DFT results

Compound; Space group; Case; Functional; Result; measured
Cs2SrMgAs2; P-4m2; -; HSE06; "calculated minimum direct band gap 1.88 eV; calculated E_gap with SO coupling 1.66 eV"; -
rhombohedral RuTl6O6; No. 148; -; r2SCAN; "O 2p orbital occupancy per atom 4.8; E_F-referenced center of mass of the occupied O 2p partial DOS -3.16 eV"; -
tetragonal Cd3BeS4(100) surface; No. 121; 5.6-Å-thick slab; HSE06; calculated smallest direct gap 1.345 eV; -
orthorhombic UPO4F; No. 62; -; r²SCAN+U; "U 6d orbital occupancy per atom 1.3; U 6d-band center vs. VBM (occupied states) -5.53 eV; U 5f orbital occupancy per atom 2.6; U 5f-band center vs. VBM (occupied states) -0.95 eV; P 3p orbital occupancy per atom 1.0; P 3p-band center vs. VBM (occupied states) -6.55 eV"; -
triclinic Mo4Nd2O15; No. 2; -; r²SCAN shifted to the HSE06 gap; "RI (long-wavelength limit) 2.02; optical permittivity ε_opt 4.07; n at 589 nm 2.08; long-wavelength birefringence 0.053; birefringence Δn at 589 nm 0.059; Abbe's number 24"; -
monoclinic ReBa2H7; No. 8; -; HSE06; calculated bandgap 2.45 eV; -
KCaBr3; Pnma; -; r²SCAN+rVV10; "E_above_hull 9 meV/atom; cohesive energy (E_coh) 3.71 eV per atom; D_calc 3.27 g cm⁻³"; -
tetragonal Gd2Ba3O7; No. 139; -; r2SCAN; net magnetization 1.00 μB per atom; -
α-MgH2; P42/mnm; -; revPBE; "unit-cell parameter a 4.561 Å; lattice constant c 3.034 Å"; a = 4.503, c = 3.012 Å (α, rutile type)
monoclinic ZrK2Ge2O7; No. 15; -; r2SCAN; "highest lattice vibrational frequency 919 cm-1; highest Γ-point LO phonon wavenumber 901 cm-1; mean vibrational frequency 346 cm-1; Debye temperature from the mean lattice vibrational frequency 664 K; largest phonon DOS gap 157 cm-1; zero-point vibrational energy (ZPVE) 64.4 meV/atom"; -
CuGa2AsS2; I-4m2; +1% uniaxial strain along [100]; HSE06; "calculated smallest direct gap 1.076 eV; strain energy 0.704 meV/atom; uniaxial stress (tension positive) 1.106 GPa"; -
rhombohedral Zr3KO2N2; No. 166; -; r2SCAN; "D_calc 5.89 g cm⁻³; decomposition energy (negative if stable) 60 meV/atom; cohesive energy (E_coh) 6.47 eV per atom; density of states at the Fermi level 0.31 per eV per atom"; -